Computed values

formula; symmetry; method; wire-grid extinction ratio at 248 nm [dB]; wire-grid transmittance at 248 nm [%]
CrTaO4 (chromium tantalum oxide); I41md; Meep, on r2SCAN+U with the gap of HSE06; 9.1; 72